DFT results

Within r²SCAN+rVV10, C16H22CuN4O10 (space group P-1) is found to have a unit cell volume (Z = 1) of 452.1 Å³.

Tl3BaInI6 (space group I4mm) was studied in r2SCAN meta-GGA, where its unit cell volume equals 912.8 Å³ and its number of atoms in the cell equals 22.

honeycomb IrNa2O3 was studied in r2SCAN meta-GGA, where its conventional cell volume equals 270.2 Å³ and its number of atoms in the cell equals 24.

Within r2SCAN meta-GGA, Ta2Li2Se3S (space group #156) is found to have a unit cell volume of 139.3 Å³, a number of atoms in the cell of 8 and a volume per atom of 17.41 Å³.

TaAlBa2O6 (space group #225) was studied in SevenNet-0 (machine-learned potential), where its volume of the unit cell (Z = 4) equals 523.6 Å³.

Within GGA-PBEsol, Sn2MgBeAs4 (space group #82) is found to have a unit cell volume of 392.8 Å³ and a number of formula units Z of 2.

Within HSE06+D3, BiCuMg (space group #216) is found to have a unit cell volume of 242.3 Å³ and a number of formula units Z of 4.

Within SevenNet-0 (machine-learned potential), SnNiMn (space group #216) is found to have a volume of the unit cell (12 atoms) of 204.7 Å³.

Within r²SCAN+rVV10, C2H2F3NO (space group #19) is found to have a unit cell volume (36 atoms) of 364.3 Å³.

Within HSE06 hybrid DFT, ZnNaF3 (space group #161) is found to have a conventional cell volume (hexagonal axes, Z = 6) of 367.8 Å³.

HfSi (space group #63) was studied in r2SCAN meta-GGA, where its conventional cell volume equals 135.0 Å³ and its number of atoms in the cell equals 8.

Within r2SCAN meta-GGA, IrFeSi8 (space group #65) is found to have a unit-cell volume (Z = 2) of 300.2 Å³.

Within PET-OMat-S (machine-learned potential), ordered NiGe0.375Si0.625 (space group #6) is found to have a cell volume (16 atoms) of 203.0 Å³ and a volume per atom of 12.69 Å³.

Within GGA-PBEsol, SrMgGa4 (space group P6/mmm) is found to have a unit cell volume of 126.7 Å³, a number of formula units Z of 1 and a volume per atom of 21.11 Å³.

Zn2Be2STe3 (space group #25) was studied in r2SCAN meta-GGA, where its unit cell volume equals 185.7 Å³ and its number of formula units Z equals 1.

K2Ge2O3 (space group #199) was studied in r2SCAN meta-GGA, where its conventional cell volume equals 514.1 Å³, its number of formula units Z equals 4 and its volume per atom equals 18.36 Å³.

TlYGeI6 (space group #149) was studied in r²SCAN+SOC, where its volume of the conventional unit cell (Z = 1) equals 393.2 Å³.

Bi2RhY6 (space group #189) was studied in r²SCAN+rVV10, where its cell volume V equals 251.5 Å³, its number of formula units Z equals 1 and its volume per atom equals 27.95 Å³.

Zn2AgPd (space group #225) was studied in r2SCAN meta-GGA, where its volume of the unit cell equals 234.4 Å³, its number of atoms in the cell equals 16 and its volume per atom equals 14.65 Å³.

Zr2CS2 (space group #139) was studied in PBE+D3(BJ), where its cell volume (Z = 2) equals 198.0 Å³.

C3H3S2I (space group #2) was studied in r²SCAN+D4, where its cell volume equals 310.1 Å³ and its number of atoms in the cell equals 18.

Within r2SCAN meta-GGA, RhRu3Y2 (space group #166) is found to have a unit-cell volume (hexagonal axes, Z = 3) of 317.3 Å³.

Os (space group P63/mmc) was studied in GGA-PBEsol, where its unit-cell volume equals 27.82 Å³ and its number of atoms in the cell equals 2.

Cu2S (space group #12) was studied in r²SCAN+D3(BJ) (remark: doubtful), where its unit cell volume equals 169.7 Å³, its number of formula units Z equals 4 and its volume per atom equals 14.14 Å³.